DFT results

Formula	Symmetry	Theory	Θ_D (elastic) [K]
orthorhombic ZrNbN2	Pmma, #51	PBEsol	675.4
orthorhombic MgZr3Zn2NiAl2	Amm2, #38	PBEsol	451.1
orthorhombic Ba2Lu2CuAgS6	Amm2, #38	PET-MAD-S 1.6+D3(BJ) (machine-learned potential)	278.3